{"formula": "LiAlS2 (lithium aluminum sulfide)", "sg": "R-3m", "xc": "PET-MAD-S 1.6 (machine-learned potential)", "V/N [Å³/atom]": 19}